Simulation summary

[r²SCAN] Cd5Se4Te in I-4m2: unit cell volume (20 atoms) = 602.1 Å³
[GFN1-xTB (tight binding)] AlGa2P3 in No. 8: unit cell volume (Z = 4) = 530.6 Å³
[r²SCAN] Au2InSb in No. 2: unit cell volume (Z = 4) = 354.3 Å³, volume per atom = 22.14 Å³
[r²SCAN] Sc31AlO32(O2)16 in Cm: unit cell volume (Z = 2) = 2010 Å³, volume per atom = 10.47 Å³